{"compound": "HfRuCoZn", "space_group": "#216", "method": "HSEsol", "remark": "without LO-TO splitting", "highest optical phonon frequency at Γ [cm-1]": 207}
{"compound": "BaMg₂Au₃", "space_group": "#63", "method": "r2SCAN", "interband contribution to ε_2 at 0.5 eV": 63, "interband contribution to ε_2 at 0.75 eV": 52, "interband contribution to ε_2 at 1 eV": 47, "interband contribution to ε_2 at 1.25 eV": 29, "interband contribution to ε_2 at 1.5 eV": 22, "interband contribution to ε_2 at 2 eV": 14}
{"compound": "LaAgZn", "space_group": "#62", "method": "r2SCAN", "plasma frequency [eV]": 3.24, "RMS Fermi velocity [×10⁵ m/s]": 3.97, "product of electrical resistivity ρ and carrier mean free path λ [×10⁻¹⁶ Ω m²]": 20.7, "smallest principal plasma frequency [eV]": 2.72, "maximum plasma frequency [eV]": 3.55, "ρ_0λ along the best axis [×10⁻¹⁶ Ω m²]": 18.5}
{"compound": "Sr₄Ag₃Sn", "space_group": "#25", "method": "r2SCAN", "N(E_F) with SOC [per eV per atom]": 0.66}
{"compound": "SrCa₂BiN₃", "space_group": "#44", "method": "r2SCAN", "largest local moment [μ_B]": 0.27, "net magnetization [T]": 0.00, "abs((N_↑ − N_↓)/(N_↑ + N_↓)) at E_F [%]": 0.00, "min(E_non-FM) − E_FM [meV per magnetic atom]": -44}
{"compound": "FeVS₄", "space_group": "#82", "method": "r2SCAN", "mass per unit volume [g/cc]": 2.77, "energy above the lowest-energy combination of other phases [meV per atom]": 208, "cohesive energy (E_coh) [eV/atom]": 4.08}
{"compound": "HfZrNb₂Sn₂", "space_group": "#107", "method": "r2SCAN", "remark": "metallic, and in good metals electrons carry most of the heat", "Pugh's ductility index (B/G)": 3.00, "longitudinal sound velocity [km/s]": 4.59, "shear sound velocity [km/s]": 2.20, "Debye velocity [km/s]": 2.48, "T_Debye [K]": 267, "minimum lattice thermal conductivity [W/(m K)]": 0.66}
{"compound": "HfCrB₄", "space_group": "#55", "method": "r2SCAN", "nearest-neighbour B–B distance [Å]": 1.70, "minimum Cr–B interatomic distance [Å]": 2.19, "minimum Hf–B interatomic distance [Å]": 2.49}
{"compound": "BaHfSb₂O₈", "space_group": "#12", "system": "+1.5% equibiaxial strain in (001)", "method": "LDA", "electron effective mass m* [m_e]": 0.45}
{"compound": "amorphous C:H (5 at.% H, ρ = 2.949 g/cm³)", "method": "r²SCAN+rVV10", "remark": "a learned potential made the glass", "E-modulus [GPa]": 608, "mean coordination number ⟨r⟩": 3.53, "average bond length [Å]": 1.503, "formation energy E_f [eV/atom]": 0.573, "scalar pressure [GPa]": 12}
{"compound": "Yb₃Ga₈", "space_group": "#71", "method": "r2SCAN", "⟨ε_2^inter⟩ (800–2500 nm)": 37}
{"compound": "C₄H₁₂Cl₂PdS₂", "space_group": "#14", "method": "HSE06", "calculated minimum direct energy gap [eV]": 3.63, "calculated E_g (with SOC) [eV]": 3.54}
{"compound": "CsCuThTe₃", "space_group": "#63", "method": "r²SCAN+rVV10", "formation energy from the elements [eV/atom]": -1.2}
{"compound": "Na2CaHfSe4", "space_group": "P2/m", "method": "r2SCAN", "mean net atomic charge of Na from Bader analysis [e]": 0.86, "mean net atomic charge of Ca from Bader analysis [e]": 1.47, "mean net atomic charge of Hf from Bader analysis [e]": 2.15, "mean net atomic charge of Se from Bader analysis [e]": -1.34}
{"compound": "ScZrIn₂ (100) surface", "space_group": "#123", "system": "terminated by a half-occupied layer of In, with ScZr beneath", "method": "r2SCAN", "surface energy γ [J/m2]": 1.4}
{"compound": "Bi₆ZnO₄(AsO₄)₄", "space_group": "#1", "method": "r2SCAN", "mean net atomic charge of Bi from Bader analysis [e]": 2.03, "mean net atomic charge of Zn from Bader analysis [e]": 1.41, "mean net atomic charge of As from Bader analysis [e]": 2.81, "mean net atomic charge of O from Bader analysis [e]": -1.24}
{"compound": "TiTaZn₄", "space_group": "#123", "method": "PBEsol", "resistivity ρ at 300 K [μΩ cm]": 12}
{"compound": "Cr₄Al₃", "space_group": "#139", "method": "r2SCAN", "⟨ε_2^inter⟩ (800–2500 nm)": 18}
{"compound": "LiNbCoIn", "space_group": "#216", "method": "r2SCAN", "net spin moment [Bohr magnetons per atom]": 0.0}
{"compound": "FrK₅Br₆", "space_group": "#12", "method": "r²SCAN+rVV10", "cell volume per atom [Å³/atom]": 38}
{"compound": "SrAlSi (10-10) surface", "space_group": "#187", "system": "terminated by a half-occupied layer of Sr, with Al beneath and, on the other side, terminated by a half-occupied layer of Sr, with Si beneath", "method": "r2SCAN", "average surface energy of the two slab faces [J/m2]": 1.02, "mean tensile surface stress averaged over in-plane directions [N/m]": 0.5}
{"compound": "Cr(NH₃)₂F₃", "space_group": "#12", "method": "r²SCAN+U+rVV10 shifted to the HSE06 gap", "refractive index n_b at 589 nm": 1.53, "principal index of refraction at λ = 589 nm with vibration direction 20° from c": 1.56, "refractive index at 589 nm in a direction 22° from the a axis": 1.59}
{"compound": "Ca₃S₂Se", "space_group": "#164", "method": "PBEsol", "lowest zone-center optical phonon frequency (negative if imaginary) [cm-1]": 111.3, "⟨ε_∞⟩": 5.442, "direction-averaged n(0)": 2.333, "optical anisotropy Δn (n_e − n_o)": -0.006}
{"compound": "ScHfFeCu", "space_group": "#99", "method": "r2SCAN", "interband contribution to ε_2 at 0.5 eV": 33, "interband contribution to ε_2 at 0.75 eV": 30, "interband contribution to ε_2 at 1 eV": 20, "interband contribution to ε_2 at 1.25 eV": 16, "interband contribution to ε_2 at 1.5 eV": 16, "interband contribution to ε_2 at 2 eV": 13}
{"compound": "amorphous Hf-Zr-Y-O (cation ratio Hf:Zr:Y = 61:32:7)", "method": "r²SCAN+rVV10", "remark": "a learned potential made the glass; this method failed its lab check; its conductivities tend to be low", "Allen-Feldman thermal conductivity at 100 K [W/(m K)]": 0.423, "Allen-Feldman thermal conductivity at 150 K [W/(m K)]": 0.597, "Allen-Feldman thermal conductivity at 200 K [W/(m K)]": 0.728, "Allen-Feldman thermal conductivity at 250 K [W/(m K)]": 0.822, "Allen-Feldman thermal conductivity at 400 K [W/(m K)]": 0.970, "Allen-Feldman thermal conductivity at 500 K [W/(m K)]": 1.02}
{"compound": "K2NaNpSe4", "space_group": "P2/m", "method": "r²SCAN+rVV10 shifted to the HSE06 gap", "calculated absorption edge offset above E_g [eV]": 0.24, "direct absorption onset at α = 10 μm⁻¹ [eV]": 1.39, "α at 589 nm (direct transitions only) [per μm]": 9.6, "limiting efficiency of a 0.5-micrometre-thick solar cell based on the direct absorption spectrum [%]": 25.0}
{"compound": "Mg₂NbPt₃Sb₃", "space_group": "#9", "method": "r²SCAN with spin–orbit coupling", "r²SCAN bandgap including SOC [eV]": 0.38}
{"compound": "SmTiO₃", "space_group": "#62", "method": "r²SCAN+U", "elastic modulus c44 [GPa]": 77.0, "elastic modulus c55 [GPa]": 76.1, "elastic modulus c66 [GPa]": 92.5}
{"compound": "amorphous Al₂₉.₅Si₉.₈O₅₄N₆.₇", "method": "r²SCAN+rVV10", "remark": "a learned potential made the glass", "mass density ρ_m [g/cc]": 3.039, "E-modulus [GPa]": 156.400, "mean coordination of the cations": 4.427, "average bond length [Å]": 1.786, "formation energy E_f [eV/atom]": -2.910}
{"compound": "amorphous Hf67La33 oxynitride with 36% N", "method": "r²SCAN with HSE06's shift", "remark": "a learned potential made the glass", "calculated Tauc optical gap [eV]": 3.411, "index of refraction (n) for 633 nm light": 2.336}
{"compound": "Ga₂AlPAs₂", "space_group": "#156", "system": "ε_biax = +1.5% in the (0001) plane, all other strains zero", "method": "r2SCAN", "elastic strain energy [meV per atom]": 5.774, "⟨σ_∥⟩ (tension positive) [GPa]": 2.817}
{"compound": "MgIrGa5", "space_group": "P4/mmm", "system": "193Ir Mössbauer spectrum", "method": "r2SCAN", "Ir isomer shift relative to Ir metal [mm/s]": -0.20}